crystal & method & energy from the start [eV] \\
\hline
Si: silicon with 4 Si added, in charge state +2, structure 381408 & PBEsol & 0.60 \\